First-principles data

Calculations on intermetallic Y2NiGa8 [P4/mmm] with r2SCAN meta-GGA yield a ρλ along the worst axis of 24.3 ×10⁻¹⁶ Ω m².

With HSE06 hybrid DFT, we obtain for K2CrOF5 [Cmcm] a maximum magnitude of the atomic-sphere moment μ(Cr) of 0.95 Bohr magnetons and a maximum magnitude of the atomic-sphere moment μ(O) of 0.28 Bohr magnetons.

With PBEsol+SOC, we obtain for Ti substituting for Ga in GaS [R-3m] (25% Ti) (remark: doubtful: the moment doesn't fit the electron count, so bands are partly filled on this k-mesh) a calculated gap between the highest occupied and lowest unoccupied levels of 0.000 eV.

With r2SCAN+U, we obtain for VO2 [P21/c] a V 3d PDOS per atom integrated over occupied states of 2.9, an occupied V 3d band center relative to the valence band maximum of -4.02 eV, an O 2p PDOS per atom integrated over occupied states of 4.9 and an occupied O 2p band center relative to the valence band maximum of -4.43 eV.